First-principles data

rubidium tetrachlorozincate [I4/mmm]
functional: r2SCAN+D3(BJ)-ATM
formation energy: -1.94 eV/atom

Cd4ZnSc6Si [Amm2]
functional: MACE-MPA-0 (machine-learned potential)
formation energy: -0.34 eV/atom

CoAlOsO6 [P-31c]
functional: r2SCAN+U
formation energy: -1.74 eV/atom

Pt2Si0.75Sn2.25 [P63/mmc], statistically disordered mixed crystal
functional: r²SCAN
formation energy: -0.47 eV/atom

Al3Ir2NiHfSc2 [Amm2]
functional: r²SCAN
formation energy: -0.89 eV/atom

PdCo2Ni [P3m1]
functional: rMS-RPBEl
remark: doubtful: it includes the strain energy of another functional's geometry
formation energy: 0.05 eV/atom

Zn3K2O4 [C2/c]
functional: r²SCAN
formation energy: -1.59 eV/atom

Sn2GaFe3 [P6/mmm]
functional: WC
remark: not the ground state
formation energy: -0.11 eV/atom

NiAu2Sn4 [C2/m]
functional: PBEsol
formation energy: -0.24 eV/atom

FeBiBa2S5 [Pnma]
functional: r2SCAN+rVV10, corrected for spin-orbit coupling
formation energy: -1.42 eV/atom

K3Rb2S3 [I4/m]
functional: r2SCAN+rVV10
formation energy: -1.23 eV/atom

LaSc2Zn [Immm]
functional: r²SCAN
formation energy: -0.13 eV/atom

FeBaSi4O10 [P4/ncc]
functional: BEEF-vdW
formation energy: -2.65 eV/atom

cadmium hydroxyfluoride [P212121]
functional: r²SCAN
formation energy: -1.70 eV/atom

SiW2AlC2 [P63/mmc]
functional: LDA
remark: doubtful: it includes the strain energy of another functional's geometry
formation energy: 0.13 eV/atom

Mo3VTi4C4 [R3m]
functional: HSE06
formation energy: -0.48 eV/atom

lead hexafluorozirconate [Fm-3m]
functional: r²SCAN
formation energy: -3.46 eV/atom

AlNiCoMg [F-43m]
functional: r²SCAN
formation energy: -0.28 eV/atom

La4RhTe3 [I4132]
functional: r2SCAN+rVV10
formation energy: -1.54 eV/atom

RbOsO4F [C2/m]
functional: r²SCAN
formation energy: -1.56 eV/atom

GaScN2 [Pmc21]
functional: PBEsol
formation energy: -1.14 eV/atom

Co2RuV [P4/mmm]
functional: HSE06
formation energy: 0.21 eV/atom

AlAg2NaF6 [Fm-3m]
functional: MS0
formation energy: -2.39 eV/atom

NbHfCSe [P-6m2]
functional: vdW-DF-cx
remark: doubtful: it includes the strain energy of another functional's geometry
formation energy: -1.03 eV/atom